Simulation summary

Calculations on Cm AlGa3N4(010) [wurtzite (11-20)] on P63mc AlN(11-20) with r2SCAN+rVV10 yield a work of separation (WoS) of 5.17 J/m², a shortest interatomic distance across the interface of 1.87 angstrom and an interfacial dipole energy of 0.34 eV.
With r2SCAN+rVV10, we obtain for simple cubic Bi a magnetic moment of 0.00 μB/atom.